MgPtPd2 [No. 123] | MS1 | cell volume V: 59.36 Å³ | number of atoms in the cell: 4
InMoW2Se3 [No. 11] | DFT-r2SCAN | unit-cell volume (Z = 2): 322.2 Å³
Mo3WPt4 [No. 42] | EAM (force field) | unit cell volume: 517.2 Å³ | number of formula units Z: 4
cubic perovskite LaAlO3 | SevenNet-0 (machine-learned potential) | unit cell volume (Z = 1): 55.36 Å³